With HSE06, we obtain for orthorhombic intermetallic HfV$_2$Al$_3$In (Fmm2) an enthalpy of formation of -0.26 eV/atom.
Calculations on orthorhombic intermetallic Er$_6$Pd$_2$Al (Immm) with r²SCAN yield an enthalpy of formation of -0.58 eV/atom.
Calculations on rhombohedral KAu$_{31}$S$_{16}$ (potassium gold sulfide) (R$\bar{3}$m) with B3LYP yield an enthalpy of formation of -0.31 eV/atom.
Calculations on orthorhombic intermetallic ZrTiRh (Imma) with r²SCAN yield an enthalpy of formation of -0.67 eV/atom.
With r²SCAN, we obtain for tetragonal Zn$_3$MoO$_6$ (zinc molybdenum oxide) (P$\bar{4}$2$_1$m) an enthalpy of formation of -1.77 eV/atom.
With r²SCAN, we obtain for Pd12Pt3Ag (P4/mmm) an enthalpy of formation of -0.02 eV/atom.
Calculations on tetragonal NdPd2Ge2 (#139) with r²SCAN yield an enthalpy of formation of -0.87 eV/atom.
Calculations on hexagonal PbTe (lead telluride) (P6$_3$/mmc) with r2SCAN+rVV10 yield an enthalpy of formation of -0.32 eV/atom. Measurements on PbTe (B1, Fm-3m) find a formation enthalpy of -73.2 kJ/mol, or -0.379 eV/atom (298 K).
With r2SCAN-L, we obtain for trigonal Ta$_4$Nb$_2$C$_3$ (tantalum niobium carbide) (P3m1) (remark: doubtful: it includes the strain energy of another functional's geometry) an enthalpy of formation of -0.64 eV/atom.
Calculations on hexagonal CaAuGe (calcium gold germanide) (P6$_3$/mmc) with GAM (remark: doubtful: it relaxed to a cell whose proportions differ from the given one's by over 8%) yield an enthalpy of formation of -0.33 eV/atom.
Calculations on tetragonal PbCePa$_2$O$_8$ (lead cerium protactinium oxide) (I$\bar{4}$m2) with r²SCAN yield an enthalpy of formation of -3.39 eV/atom.
With optB88-vdW, we obtain for tetragonal ordered MgHf$_{0.5}$Zr$_{0.5}$RhGa (P$\bar{4}$m2) (remark: doubtful: it includes the strain energy of another functional's geometry) an enthalpy of formation of -0.51 eV/atom.
With optB86b-vdW, we obtain for monoclinic PbCd$_2$SSe$_2$ (Cm) (remark: doubtful: it includes the strain energy of another functional's geometry) an enthalpy of formation of -0.49 eV/atom.
With r²SCAN, we obtain for monoclinic intermetallic La$_8$MgZn$_2$ (C2/m) an enthalpy of formation of -0.13 eV/atom.
With r²SCAN, we obtain for tetragonal intermetallic TiPd$_2$Au (P4/mmm) an enthalpy of formation of -0.52 eV/atom.
With r²SCAN, we obtain for trigonal ordered Na$_{0.5}$Li$_{2.5}$MgV$_4$B$_9$F (P3m1) an enthalpy of formation of -0.88 eV/atom.
Calculations on tetragonal intermetallic TaW$_3$Co$_8$ (P$\bar{4}$m2) with PBEsol yield an enthalpy of formation of -0.09 eV/atom.
Calculations on Cr3B4 (Immm) with RPA@r2SCAN yield an enthalpy of formation of -0.43 eV/atom. Experimentally, Cr3B4 (Immm) has a formation enthalpy of -281.2 kJ/mol, or -0.4163 eV/atom (orthorhombic, 298 K).
With SCAN+rVV10, we obtain for Sn3As2P (C2/m) an enthalpy of formation of 0.00 eV/atom.
With r²SCAN, we obtain for orthorhombic CdSb (cadmium antimonide) (Pbca) an enthalpy of formation of -0.11 eV/atom. Measurements on CdSb (Pbca) find a formation enthalpy of -14.4 kJ/mol (298 K).
With r²SCAN, we obtain for monoclinic NaCu$_4$O(PO$_4$)$_2$Cl (P2$_1$/c) an enthalpy of formation of -1.61 eV/atom.
With r²SCAN, we obtain for monoclinic ScRu$_3$Ge (scandium ruthenium germanide) (P2$_1$/m) an enthalpy of formation of -0.40 eV/atom.
Calculations on monoclinic Ra$_2$CuCl$_6$ (radium copper chloride) (P2$_1$/c) with r2SCAN+rVV10 yield an enthalpy of formation of -2.23 eV/atom.
Calculations on RuSbTe (Pmn21) with r²SCAN yield an enthalpy of formation of -0.29 eV/atom.
With r2SCAN+rVV10, we obtain for Gd2I5 (P21/m) an enthalpy of formation of -1.56 eV/atom.
Calculations on Fr3Ca2I2Br5 (I4/mmm) with r2SCAN+rVV10 yield an enthalpy of formation of -2.11 eV/atom.
With r²SCAN, we obtain for tetragonal HfZr$_2$TiO (hafnium zirconium titanium oxide) (P4/mmm) an enthalpy of formation of -1.16 eV/atom.
Calculations on orthorhombic Pa$_2$GeS$_6$ (Pnnm) with r2SCAN+rVV10 yield an enthalpy of formation of -1.35 eV/atom.
With r²SCAN, we obtain for monoclinic Lu$_2$O$_2$(CO$_3$) (C2/c) an enthalpy of formation of -3.04 eV/atom.
Calculations on trigonal BeCd$_5$Te$_6$ (beryllium cadmium telluride) (P3m1) with LAK (remark: doubtful: it includes the strain energy of another functional's geometry) yield an enthalpy of formation of -0.50 eV/atom.
Calculations on tetragonal intermetallic Mg$_2$LaAg$_2$ (I4/mmm) with vdW-DF-cx (remark: doubtful: it includes the strain energy of another functional's geometry) yield an enthalpy of formation of -0.21 eV/atom.
Calculations on monoclinic NaAsS$_2$ (P2$_1$/c) with HSE06 yield an enthalpy of formation of -0.65 eV/atom.